Task: estimate the DFT-LDA result for HfZr2VTe8 (P3m1, trigonal) (remark: another spin order may be lower).
Answer: magnetic moment 1.26 μB/formula unit